First-principles data

* Au₆ZrSc₅ (Immm, orthorhombic): DFT (r2SCAN) distance to the convex hull 25 meV atom⁻¹, cohesive energy E_c 4.66 eV/atom, density of states at the Fermi energy 0.67 per eV per atom, band value of the electronic specific heat coefficient 19.1 mJ/(mol K²), crystal density 10.68 g/cc, SOC-corrected formation energy -0.828 eV/atom
* Ba2InGe3 (Cm): DFT (r2SCAN) distance to the convex hull 51 meV atom⁻¹, cohesive energy E_c 3.60 eV/atom, density of states at the Fermi energy 0.43 per eV per atom, band value of the electronic specific heat coefficient 6.00 mJ/(mol K²), crystal density 5.63 g/cc
* ScZnInSn (Pmmm): DFT (r2SCAN) distance to the convex hull 47 meV atom⁻¹, cohesive energy E_c 3.13 eV/atom, density of states at the Fermi energy 0.45 per eV per atom, band value of the electronic specific heat coefficient 4.28 mJ/(mol K²), crystal density 6.90 g/cc, SOC-corrected formation energy -0.346 eV/atom
* Ga₄Y₃Ge₂ (C2/m, monoclinic): DFT (r2SCAN) distance to the convex hull 1 meV atom⁻¹, cohesive energy E_c 4.25 eV/atom, density of states at the Fermi energy 0.26 per eV per atom, band value of the electronic specific heat coefficient 5.58 mJ/(mol K²), crystal density 6.14 g/cc
* Pt₄Ni₃Ti₂ (C2/m, monoclinic): DFT (r2SCAN) distance to the convex hull 73 meV atom⁻¹, cohesive energy E_c 5.77 eV/atom, density of states at the Fermi energy 0.75 per eV per atom, band value of the electronic specific heat coefficient 15.84 mJ/(mol K²), crystal density 14.22 g/cc, SOC-corrected formation energy -0.649 eV/atom
* AlGe (Cm, monoclinic): DFT (r2SCAN) distance to the convex hull 106 meV atom⁻¹, cohesive energy E_c 3.63 eV/atom, density of states at the Fermi energy 0.22 per eV per atom, band value of the electronic specific heat coefficient 1.04 mJ/(mol K²), crystal density 4.11 g/cc
* CaRh4P2 (P42/mnm): DFT (r2SCAN) distance to the convex hull 44 meV atom⁻¹, cohesive energy E_c 5.24 eV/atom, density of states at the Fermi energy 0.45 per eV per atom, band value of the electronic specific heat coefficient 7.35 mJ/(mol K²), crystal density 8.12 g/cc
* Pt₃PdNi₃ (R-3, rhombohedral): DFT (r2SCAN) distance to the convex hull 54 meV atom⁻¹, cohesive energy E_c 5.07 eV/atom, density of states at the Fermi energy 0.98 per eV per atom, band value of the electronic specific heat coefficient 16.10 mJ/(mol K²), crystal density 15.29 g/cc, SOC-corrected formation energy -0.054 eV/atom
* Mn₂La₂Ge₂C (C2/m, monoclinic): DFT (r2SCAN) distance to the convex hull 0.0 meV atom⁻¹, cohesive energy E_c 4.85 eV/atom, density of states at the Fermi energy 0.19 per eV per atom, band value of the electronic specific heat coefficient 3.08 mJ/(mol K²), crystal density 6.58 g/cc
* Rb₅Ge₂O₆ (C2/c, monoclinic): DFT (r2SCAN) distance to the convex hull 129 meV atom⁻¹, cohesive energy E_c 3.87 eV/atom, density of states at the Fermi energy 0.12 per eV per atom, band value of the electronic specific heat coefficient 3.6 mJ/(mol K²), crystal density 3.74 g/cc
* V6O11F (C2): r²SCAN+U distance to the convex hull 6 meV atom⁻¹, density of states at the Fermi energy 0.21 per eV per atom, band value of the electronic specific heat coefficient 8.8 mJ/(mol K²), crystal density 4.62 g/cc
* Ba₂TeSe₃ (Immm, orthorhombic): r²SCAN+rVV10 distance to the convex hull 43 meV atom⁻¹, cohesive energy E_c 4.10 eV/atom, density of states at the Fermi energy 0.15 per eV per atom, band value of the electronic specific heat coefficient 2.10 mJ/(mol K²), crystal density 5.33 g/cc, SOC-corrected formation energy -1.583 eV/atom
* Pd3CuS (P21): DFT (r2SCAN) distance to the convex hull 102 meV atom⁻¹, cohesive energy E_c 3.98 eV/atom, density of states at the Fermi energy 0.51 per eV per atom, band value of the electronic specific heat coefficient 6.05 mJ/(mol K²), crystal density 9.22 g/cc
* Fe₂TaSc (P4/mmm, tetragonal): DFT (r2SCAN) distance to the convex hull 103 meV atom⁻¹, cohesive energy E_c 5.35 eV/atom, density of states at the Fermi energy 0.30 per eV per atom, band value of the electronic specific heat coefficient 2.80 mJ/(mol K²), crystal density 9.58 g/cc, SOC-corrected formation energy -0.030 eV/atom
* ScLa₃Sb₅ (P6₃/mcm, hexagonal): r²SCAN+rVV10 distance to the convex hull 0.0 meV atom⁻¹, cohesive energy E_c 4.71 eV/atom, density of states at the Fermi energy 0.27 per eV per atom, band value of the electronic specific heat coefficient 5.67 mJ/(mol K²), crystal density 6.94 g/cc, SOC-corrected formation energy -1.285 eV/atom
* TcLuBa₂O₆ (Fm-3m, cubic): DFT (r2SCAN) distance to the convex hull 0.0 meV atom⁻¹, cohesive energy E_c 6.08 eV/atom, density of states at the Fermi energy 0.49 per eV per atom, band value of the electronic specific heat coefficient 11.5 mJ/(mol K²), crystal density 7.48 g/cc